First-principles data

crystal; symmetry; functional; plasma frequency ω_p [eV]; rms Fermi velocity ⟨v_F²⟩^(1/2) [×10⁵ m/s]; ρ_0 × λ [×10⁻¹⁶ Ω m²]; smallest principal plasma frequency [eV]; maximum Drude plasma frequency [eV]; ρλ along the most favorable axis [×10⁻¹⁶ Ω m²]
BaCu2Si2; Cmcm; r²SCAN; 4.25; 6.06; 17.3; 3.05; 5.21; 12.4
YbMgGa4; P-6m2; r²SCAN; 3.10; 5.53; 30.7; 2.17; 3.48; 25.1
Ba2Au5Zn5; Amm2; r²SCAN; 3.66; 5.07; 20.6; 3.06; 4.35; 15.4
tetragonal PuSb; P4/mmm, #123; r2SCAN+rVV10; 2.09; 2.60; 34.2; 1.86; 2.20; 31.5
Pd6GeSi2; P-62m; r²SCAN; 4.66; 7.91; 18.3; 4.30; 5.29; 13.9
monoclinic Y6AuP2Se3; C2/m, #12; r²SCAN; 2.36; 3.21; 32.2; 1.70; 2.69; 26.2
orthorhombic CaZr4N5; Immm, #71; r²SCAN; 5.75; 7.80; 12.1; 4.46; 6.62; 9.80
rhombohedral SrAg2Au; R3m, #160; r²SCAN; 5.01; 8.72; 18.0; 3.65; 5.57; 15.3
CuMnRuO6; C2/c; r2SCAN+U; 0.40; 0.84; 288; 0.21; 0.59; 141
orthorhombic Ru5CuGa6; Immm, #71; r²SCAN; 3.99; 4.85; 16.7; 3.12; 4.91; 12.2
tetragonal Rh4ZnSi2; P4/mmm, #123; r²SCAN; 6.23; 8.06; 10.7; 6.05; 6.31; 10.4
orthorhombic Ca3Ni3Cu; Cmcm, #63; r²SCAN; 2.99; 3.25; 19.2; 2.70; 3.29; 15.7
Sr2Ag; I4/mcm; r²SCAN; 3.64; 4.86; 19.6; 3.63; 3.65; 19.6
ScRhZn2; I4/mmm; r²SCAN; 5.41; 7.54; 12.9; 4.45; 5.83; 11.3
trigonal BaCaN; P3m1, #156; r2SCAN+rVV10; 2.54; 4.67; 36.2; 0.99; 3.03; 25.5
tetragonal Ba2Ag5Ga3; P-4m2, #115; r²SCAN; 4.06; 6.46; 20.2; 2.90; 4.53; 16.5
Fe5RhIr2; I4/mmm; r²SCAN; 4.65; 6.16; 17.8; 4.50; 4.72; 17.5
D022 TiAl3; -; r²SCAN; 4.41; 5.45; 14.4; 4.14; 4.54; 14.1
orthorhombic NiPt2; Cmcm, #63; r²SCAN; 5.15; 3.80; 8.16; 4.37; 5.61; 6.96
tetragonal YScMg; P4/nmm, #129; r²SCAN; 2.46; 3.03; 29.9; 0.87; 2.95; 21.2
orthorhombic Y6MgFe2; Immm, #71; r²SCAN; 1.66; 1.67; 32.8; 1.38; 2.04; 23.4
tetragonal In7Bi; I4/mmm, #139; r²SCAN; 7.70; 11.9; 10.5; 6.93; 8.06; 9.71
Y3Mg3CuGa2; P-62m; r²SCAN; 3.12; 4.56; 24.8; 1.85; 4.72; 10.7
monoclinic Pd3CuAs; P2_1/m, #11; r²SCAN; 3.99; 5.04; 16.5; 3.31; 4.58; 12.8